First-principles data

When tungsten molybdenum oxide (WMo3O12) (Pm, No. 6) is calculated with rVV10, the cell volume V is 206.3 Å³ and the number of atoms in the cell is 16.
When the Li-Hf-Au-Zn compound LiHfAuZn (F-43m, No. 216) is calculated with r2SCAN, the conventional cell volume (Z = 4) is 255.7 Å³ and the volume per atom is 15.98 Å³.
When BaSr4MoN4 (P4/nbm) is calculated with r2SCAN, the volume of the unit cell (Z = 2) is 514.4 Å³.
We ran LDA on the Ag-In compound AgIn2 (R3m, No. 160) and found that its unit cell volume (hexagonal axes, Z = 3) is 191.2 Å³.